chalcopyrite CuAlS2 / HSE06 with spin-orbit coupling where it matters, at 300 K / valence-band DOS effective mass m_d* from HSE06 1.17 mₑ
orthorhombic Rh4IrZn [Pmmm, No. 47] / DFT-r2SCAN / CIE 1976 lightness 91 / a* 0.00 / b* coordinate in CIELAB colour space 4 / chroma in the CIE L*a*b* colour space 4
CaPd5C3 [P1] / DFT-r2SCAN / formation energy -0.2 eV/atom
orthorhombic BaZnS2 [Pnma, No. 62], at 300 K / r2SCAN+rVV10 / third- to second-order force ratio F_3/F_2 in percent at classical thermal displacements 23 / 100 × τ_4ph⁻¹/τ_total⁻¹ for heat-carrying modes 22 / 100 × κ_C/(κ_P + κ_C) 13